* silver aluminum fluoride Ag2AlF5 [Cmcm]: HSE theoretical bandgap 3.40 eV